Simulation summary

## monoclinic Co₂Ga₂GeO₈ [C2/m, no. 12]
r2SCAN+U results
unit-cell volume (Z = 2): 264.4 Å³

## tetragonal KBiTi₂O₆ [P4mm, no. 99]
DFT (PBEsol) results
cell volume (Z = 1): 123.9 Å³

## tetragonal HfTaMn₂ [P4/mmm, no. 123]
DFT (r2SCAN) results
unit cell volume: 59.28 Å³
number of formula units Z: 1

## orthorhombic Hf₄CuN₂ [Cmcm, no. 63]
DFT (r2SCAN) results
volume of the unit cell: 409.6 Å³
number of atoms in the cell: 28

## orthorhombic WVO₄ [Immm, no. 71]
DFT (PBEsol) results
unit cell volume (Z = 4): 248.7 Å³

## tetragonal SnGeSeTe [P4mm, no. 99]
PET-OMat-S (machine-learned potential) results
conventional cell volume: 114.9 Å³
number of formula units Z: 1

## rhombohedral RbAuF₆ [R3̄m, no. 166]
DFT (r2SCAN) results
unit cell volume (hexagonal axes, 24 atoms): 395.2 Å³

## orthorhombic PtZn [Pmmn, no. 59]
mBEEF results
volume of the unit cell (Z = 2): 56.68 Å³
volume per atom: 14.17 Å³

## rhombohedral Li₈Sr₂Al₂Sb₂Se₅ [R3̄m, no. 166]
DFT (r2SCAN) results
cell volume (hexagonal axes): 1288 Å³
number of atoms in the cell: 57

## WNi2Ir2 [C2/m]
DFT (r2SCAN) results
conventional cell volume (10 atoms): 130.9 Å³

## monoclinic AlGa₃Si₂O₁₀ [Cm, no. 8]
DFT (PBEsol) results
cell volume V: 316.5 Å³
number of formula units Z: 2

## triclinic SrCaBiAmO₆ [P1̄, no. 2]
DFT (r2SCAN) results
cell volume V (Z = 2): 302.0 Å³

## cubic Sr₂ZrSnO₆ [Fm3̄m, no. 225]
MACE-MPA-0 (machine-learned potential) results
unit-cell volume (Z = 4): 570.3 Å³

## Cd5HgTe6 [C2/m]
PET-MAD-S 1.6 (machine-learned potential) results
cell volume V (Z = 2): 710.0 Å³
volume per atom: 29.59 Å³

## hexagonal Au₆InSn [P6̄m2, no. 187]
DFT (LDA) results
unit cell volume (8 atoms): 142.6 Å³

## cubic PbHg₃Te₄ [P4̄3m, no. 215]
PET-MAD-S 1.6 (machine-learned potential) results
volume of the unit cell: 307.7 Å³
number of formula units Z: 1

## tetragonal CoPd₄Zn [P4/mmm, no. 123]
DFT (PBEsol) results
unit cell volume (Z = 1): 81.90 Å³

## tetragonal ordered Ga₀.₅Al₀.₅N [P4̄m2, no. 115]
PET-OMat-S (machine-learned potential) results
unit-cell volume (8 atoms): 89.54 Å³
volume per atom: 11.19 Å³

## orthorhombic Lu₄Fe₁₃C₄ [Cmmm, no. 65]
DFT (PBE) results
unit cell volume (Z = 2): 546.0 Å³

## Li2MgSnS4 [P2/m]
vdW-DF2 results
unit cell volume: 159.5 Å³
number of formula units Z: 1

## tetragonal RbAgCaH₄ [I4mm, no. 107]
PET-MAD-S 1.6 (machine-learned potential) results
cell volume V (Z = 2): 253.6 Å³

## tetragonal YMnGa [P4/nmm, no. 129]
DFT (r2SCAN) results
unit-cell volume (6 atoms): 124.7 Å³
volume per atom: 20.79 Å³

## Sr3CdSb2O9 [P-3m1]
hybrid DFT (HSE06) results
unit cell volume: 206.1 Å³
number of atoms in the cell: 15

## monoclinic MgZn₅O₆ [Cm, no. 8]
DFT (PBEsol) results
unit cell volume: 282.7 Å³
number of atoms in the cell: 24